Computed values

orthorhombic CaSiSr (#62), Ca(i) center by r2SCAN with HSE06 band edges => transition level above valence band (+2/+1) 0.83 eV, transition level below conduction band (+2/+1) 0.03 eV, transition level above valence band (+1/0) 0.85 eV, transition level below conduction band (+1/0) 0.01 eV
tetragonal In8Ni4Y (#139) by r²SCAN => electrons per atom (filled shells, Y 4d) 2.3, band centre from the Fermi level (filled shells, Y 4d) -2.39 eV, electrons per atom (filled shells, Ni 3d) 9.0, band centre from the Fermi level (filled shells, Ni 3d) -1.71 eV, electrons per atom (filled shells, In 5s) 1.0, band centre from the Fermi level (filled shells, In 5s) -6.35 eV
monoclinic Cu2P7 (#12), Ge(P) center, site 8j at 0.12 0.34 0.17, in the growth that favours it most by r2SCAN with HSE06 band edges => formation energy with Fermi level in mid gap 0.44 eV
β-Ga0.5Al1.5O3/β-Al1.5In0.25Ga0.25O3 interface on a (001) β-Al1.5In0.25Ga0.25O3 substrate by a dielectric-dependent hybrid with spin–orbit coupling => electron barrier from the first layer into the second -0.447 eV, theoretical first layer's gap 6.828 eV, theoretical second layer's gap 6.341 eV